Simulation summary

According to r²SCAN+rVV10 shifted to the HSE06 gap, RbTiTe2 [C2/c] has a calculated blueshift of the absorption onset from the bandgap of 0.35 eV, an optical absorption coefficient for vertical transitions at a wavelength of 589 nm of 0.052 per μm and an ideal solar cell efficiency η (thickness L = 0.5 μm, direct absorption) of 15.5 %.